Simulation summary

1. Ti2SiGe (space group Pmmm, no. 47): PET-MAD-S 1.6 (machine-learned potential) volume of the conventional unit cell 60.66 Å³, number of atoms in the cell 4
2. Ag3Cu intermetallic (space group Pm-3m, no. 221): EAM (force field) volume of the unit cell (Z = 1) 64.10 Å³